Compound, Symmetry, System, Theory, Result
Ca4Ag3AuAs4, No. 44, keeping the Ca4Ag3AuP4 lattice, r2SCAN, avg. NN distance r_NN 2.701 Å; mean distance between the arsenic site and the 3 closest atoms 2.486 Å
A15 Cr3Si, -, -3.6% biaxial (110) strain at constant perpendicular cell length, r2SCAN, avg. NN distance r_NN 2.244 Å; minimum first-shell distance around Si 2.424 Å; first-shell Si bond distance (max.) 2.492 Å
Sc4HfAl2(0001) surface, No. 166, 7.3-Å-thick slab, r2SCAN, avg. NN distance r_NN 2.879 Å; geometric slab thickness excluding atomic radii 5.933 Å; shortest nearest-neighbor distance 2.813 Å
GaGeP, No. 156, under +1.5% shear between [0001] and [11-20], HSE06, avg. NN distance r_NN 2.369 Å; minimum first-shell distance around Ge 2.351 Å; first-shell Ge bond distance (max.) 2.473 Å
GeSSe, No. 46, keeping the SiSSe lattice, r2SCAN+D3(BJ), avg. NN distance r_NN 2.261 Å; mean distance between the germanium site and the 4 closest atoms 2.282 Å
PdZn3(100) surface, No. 139, 3.8-Å-thick slab, PBEsol, avg. NN distance r_NN 2.547 Å; geometric slab thickness excluding atomic radii 3.227 Å; shortest nearest-neighbor distance 2.522 Å
AuBiOSe, Cmme, on the lattice of AuBiOS, r2SCAN, avg. NN distance r_NN 2.404 Å; mean distance between the selenium site and the 2 closest atoms 2.473 Å
Sr2Ca2Sb2S, No. 139, under +4.5% shear between [001] and [110], HSE06, avg. NN distance r_NN 2.923 Å; minimum first-shell distance around Ca 2.595 Å; first-shell Ca bond distance (max.) 2.595 Å
Ca2Si3O8, No. 12, keeping the Ca2Ge3O8 lattice, r2SCAN, avg. NN distance r_NN 1.882 Å; mean distance between the silicon site and the 6 closest atoms 1.870 Å